HSE06 run on hexagonal Ba3ZrNb2O9 in P6_3/mmc finished: calculated energy gap = 1.4 eV
r2SCAN run on orthorhombic LaPtAgAl5 in Imm2 finished: calculated energy gap = 0.0 eV
r2SCAN+rVV10 run on triclinic Ir2WTe6 in P-1 finished: calculated energy gap = 0.0 eV
HSE06 run on trigonal CsNaThBr6 in P-31c finished: calculated energy gap = 5.7 eV
PBEsol run on rhombohedral NbVRu3Ge2 in R3m, 1/1 superlattice finished: calculated energy gap = 0.0 eV
r2SCAN run on hexagonal Co3Si in P6_3/mmc finished: calculated energy gap = 0.0 eV; vs experiment: Co3Si (phase not stated): band gap = 0 eV (metallic, no gap)
HSE06 run on rhombohedral Au2SnSb in R-3m, +1.5% (11-20) biaxial strain, out-of-plane dimension fixed finished: calculated energy gap = 0.0 eV
r2SCAN+D4 run on tetragonal In2AlAs3 in I4/mmm finished: calculated energy gap = 0.0 eV